Computed values

Q: What does r²SCAN give for AlRh2Sr2 (No. 71)?
A: The reflection dip wavelength λ_dip is 440 nm and the reflectivity at the dip wavelength is 43 %.

Q: What does r²SCAN give for Ag5Ba6Ge (No. 71)?
A: The reflection dip wavelength λ_dip is 610 nm and the reflectivity at the dip wavelength is 33 %.

Q: What does r²SCAN give for CuRh2Mg (No. 123)?
A: The reflection dip wavelength λ_dip is 540 nm and the reflectivity at the dip wavelength is 55 %.

Task: estimate the r²SCAN+rVV10 result for C16H4AgCl4N8 (No. 88).
Answer: reflection dip wavelength λ_dip 440 nm and reflectivity at the dip wavelength 5 %

Task: estimate the r²SCAN result for CuPdBaSi2 (No. 119).
Answer: reflection dip wavelength λ_dip 520 nm and reflectivity at the dip wavelength 31 %

Q: What does r²SCAN give for ZnAuAgY (No. 216)?
A: The reflection dip wavelength λ_dip is 440 nm and the reflectivity at the dip wavelength is 30 %.

Task: estimate the r²SCAN result for RuLaGeF (No. 129).
Answer: reflection dip wavelength λ_dip 460 nm and reflectivity at the dip wavelength 32 %

Q: What does r²SCAN give for ScYCS (No. 160)?
A: The reflection dip wavelength λ_dip is 410 nm and the reflectivity at the dip wavelength is 25 %.

Task: estimate the r²SCAN result for CoNb (No. 63).
Answer: reflection dip wavelength λ_dip 510 nm and reflectivity at the dip wavelength 56 %

Q: What does r²SCAN+rVV10 give for SnLaOSe2 (No. 129)?
A: The reflection dip wavelength λ_dip is 640 nm and the reflectivity at the dip wavelength is 21 %.

Q: What does r²SCAN give for In2Pd4YBa (No. 187)?
A: The reflection dip wavelength λ_dip is 460 nm and the reflectivity at the dip wavelength is 38 %.

Q: What does r²SCAN give for Mo2V2Ta (No. 166)?
A: The reflection dip wavelength λ_dip is 410 nm and the reflectivity at the dip wavelength is 54 %.

Q: What does r²SCAN+rVV10 give for La4CSeS2 (No. 10)?
A: The reflection dip wavelength λ_dip is 550 nm and the reflectivity at the dip wavelength is 15 %.

Q: What does r²SCAN give for HfCuGa2 (Cmcm)?
A: The reflection dip wavelength λ_dip is 520 nm and the reflectivity at the dip wavelength is 47 %.

Q: What does r²SCAN+rVV10 give for LaBaSe2 (No. 166)?
A: The reflection dip wavelength λ_dip is 530 nm and the reflectivity at the dip wavelength is 6 %.